Calculated properties

Sr4Ga3Ge in Pmm2
functional: r2SCAN
r2SCAN pairing gap variation over the Fermi surface, with spin-orbit correction if any: 93 %
London magnetic penetration depth of the defect-free crystal (r2SCAN plus any SOC correction): 106 nm
clean-limit coherence length (r2SCAN, with any SOC correction): 321 nm
electron–phonon coupling constant times mean square phonon energy (r2SCAN, including any spin–orbit correction): 73 meV²
α²F-weighted log-average phonon energy from r2SCAN, including any correction for SOC: 10.2 meV